## cubic Sr2Ta2O7 (strontium pyrotantalate) [#227], electrons
HSE06 + SOC results
Seebeck coefficient at 300 K (doping 1e+18 per cm³): -538 μV/K
Seebeck coefficient at 300 K (doping 1e+19 per cm³): -343 μV/K
Seebeck coefficient at 300 K (doping 1e+20 per cm³): -166 μV/K
Seebeck coefficient at 300 K (doping 1e+21 per cm³): -66 μV/K